Calculations on HfSnSe3 [Pnma, #62] with r2SCAN+rVV10 and r2SCAN yield a mean longitudinal polar phonon of 20 meV.

With r2SCAN, we obtain for YAgSeS [P21, #4] a mean longitudinal polar phonon of 31 meV.

With r2SCAN, we obtain for Nd3CuGeS7 [P63] a mean longitudinal polar phonon of 30 meV.

With r2SCAN+rVV10 and r2SCAN, we obtain for WMo2Se4S2 [P3m1, #156] a mean longitudinal polar phonon of 37 meV.

With r2SCAN, we obtain for Zn2WMoN4 [P-6m2, #187] a mean longitudinal polar phonon of 31 meV.

With r2SCAN, we obtain for Th(HSO4)2(SO4) [P-1, #2] a mean longitudinal polar phonon of 57 meV.

Calculations on LiCa4B3N6 [Im-3m, #229] with r2SCAN yield a mean longitudinal polar phonon of 57 meV.

Calculations on W3Se2S4 [P3m1, #156] with r2SCAN+rVV10 and r2SCAN yield a mean longitudinal polar phonon of 33 meV.

With r2SCAN, we obtain for La2ZrS5 [Pnma, #62] a mean longitudinal polar phonon of 34 meV.

With r2SCAN, we obtain for HfTeO5 [C2/c, #15] a mean longitudinal polar phonon of 72 meV.

With r2SCAN+rVV10 and r2SCAN, we obtain for BaAgScTe3 [P21/m, #11] a mean longitudinal polar phonon of 21 meV.

With r2SCAN+rVV10 and r2SCAN, we obtain for Ag2CdSiSe3S [Cm] a mean longitudinal polar phonon of 24 meV.

Calculations on spinel Dy2CdS4 with r2SCAN+rVV10 and r2SCAN yield a mean longitudinal polar phonon of 36 meV.

Calculations on Sn3PS4F3 [R3] with r2SCAN yield a mean longitudinal polar phonon of 29 meV.

Calculations on KScO2 [R-3m, #166] with r2SCAN yield a mean longitudinal polar phonon of 71 meV.

With r2SCAN, we obtain for BaSrPdF6 [Aea2, #41] a mean longitudinal polar phonon of 38 meV.

Calculations on LuCuO2 [P63/mmc, #194] with r2SCAN yield a mean longitudinal polar phonon of 52 meV.

Calculations on diboron trisulfide (B2S3) [P21/c, #14] with r2SCAN+rVV10 and r2SCAN yield a mean longitudinal polar phonon of 89 meV.